Computed values

| formula | symmetry | functional | result |
|---|---|---|---|
| orthorhombic SrAuZn2Sn intermetallic | Imm2, #44 | PET-MAD-S 1.6 (machine-learned potential) | cell volume (10 atoms) 224.4 Å³ |
| MnMo2O4 | Fd-3m | r²SCAN+U | cell volume (56 atoms) 703.9 Å³; volume per atom 12.57 Å³ |
| orthorhombic La2O5Ti | - | DFT-r2SCAN | cell volume 495.7 Å³; number of formula units Z 4 |
| monoclinic As2S3 | P21, #4 | r²SCAN+rVV10 | cell volume (Z = 2) 249.7 Å³ |
| cubic Ti6PtPd intermetallic | Pm-3, #200 | r²SCAN+SOC | cell volume (Z = 1) 127.2 Å³; volume per atom 15.90 Å³ |
| C4H6N2O4 | P-1 | r²SCAN+D3(BJ) | cell volume 278.4 Å³; number of formula units Z 2 |
| cubic lead zirconium tin oxide Pb2ZrSnO6 | Fm-3m, #225 | DFT-r2SCAN | cell volume 559.2 Å³; number of formula units Z 4 |
| SrNi4Cu8 | I4/mmm | DFT-r2SCAN | cell volume (Z = 2) 335.1 Å³; volume per atom 12.89 Å³ |
| tetragonal Rh3Cd2In intermetallic | P4/mmm, #123 | MS0 | cell volume (6 atoms) 97.16 Å³ |
| hexagonal HfPo | P63/mmc, #194 | N12 | cell volume 98.84 Å³; number of atoms in the cell 4 |
| orthorhombic zinc aluminum molybdenum sulfide ZnAlMoS4 | Imm2, #44 | DFT-r2SCAN | cell volume (28 atoms) 512.7 Å³ |
| rhombohedral Bi | R-3m | DFT-PBEsol | cell volume (hexagonal axes) 209.1 Å³; number of atoms in the cell 6 |
| cubic ScIr2Cd intermetallic | Fm-3m, #225 | optB88-vdW | cell volume 266.6 Å³; number of atoms in the cell 16; volume per atom 16.66 Å³ |
| Sc3Te2S2 | C2/m | MACE-MPA-0 (machine-learned potential) | cell volume (14 atoms) 352.1 Å³ |
| tetragonal Te | P4/mmm, #123 | PET-OMat-S (machine-learned potential) | cell volume 32.85 Å³; number of atoms in the cell 1 |
| HgIn4As5 | I-4 | DFT-r2SCAN | cell volume 568.0 Å³; number of formula units Z 2 |
| rhombohedral Er2Mn13Fe4 intermetallic | R3m, #160 | DFT-PBE | cell volume (hexagonal axes, 57 atoms) 743.9 Å³ |
| orthorhombic Ca2ClO3Ru | Cmcm, #63 | r²SCAN+rVV10 | cell volume (28 atoms) 419.4 Å³ |
| orthorhombic VIr intermetallic | Pmma, #51 | r²SCAN+SOC | cell volume (Z = 2) 54.60 Å³ |
| KNaBeF4 | P63 | SevenNet-0 (machine-learned potential) | cell volume (Z = 2) 223.7 Å³ |
| LiCa2NS | P4/mmm | DFT-r2SCAN | cell volume (Z = 1) 88.31 Å³ |
| tetragonal cesium rhodium phosphide CsRh2P2 | I4/mmm, #139 | DFT-PBE | cell volume 227.2 Å³; number of atoms in the cell 10 |
| rhombohedral tantalum niobium carbide TaNbC2 | R-3m, #166 | DFT-PBE | cell volume (hexagonal axes) 136.1 Å³; number of formula units Z 3 |
| monoclinic HfVAl intermetallic | Cm, #8 | DFT-r2SCAN | cell volume (36 atoms) 618.1 Å³ |
| orthorhombic terbium manganese boride Tb3MnB7 | Cmcm, #63 | DFT-r2SCAN | cell volume (Z = 4) 509.5 Å³ |
| Ni3Si | Pm-3m | PW91 | cell volume 43.26 Å³; number of atoms in the cell 4; volume per atom 10.81 Å³ |
| β-GaLiO2 | - | r²SCAN+D4 | cell volume 169.6 Å³; number of formula units Z 4; volume per atom 10.60 Å³ |
| orthorhombic NbVW intermetallic | Imma, #74 | r²SCAN+SOC | cell volume (Z = 4) 194.8 Å³ |
| tetragonal potassium sodium magnesium phosphide KNaMg2P2 | P4mm, #99 | LDA+SOC | cell volume 132.4 Å³; number of atoms in the cell 6; volume per atom 22.06 Å³ |
| orthorhombic lanthanum copper silicide La2CuSi | Pmmm, #47 | DFT-r2SCAN | cell volume 99.87 Å³; number of atoms in the cell 4 |
| WOTeCl6 | C2 | r²SCAN+rVV10 | cell volume 465.8 Å³; number of formula units Z 2 |
| orthorhombic lutetium ruthenium boride LuRuB2 | Pnma, #62 | DFT-r2SCAN | cell volume (Z = 4) 189.8 Å³ |